ZnCo(PO4)(OH) (space group P-1, triclinic) by r2SCAN+U → C44 32.3 GPa, C55 23.1 GPa, C66 31.5 GPa, C14 -7.7 GPa, C15 -0.1 GPa, C16 9.7 GPa
La2CoN (space group Immm) by r2SCAN+rVV10 → C11 223 GPa, C12 28.0 GPa, C13 20.0 GPa, C22 103 GPa, C23 31.9 GPa, C33 61.2 GPa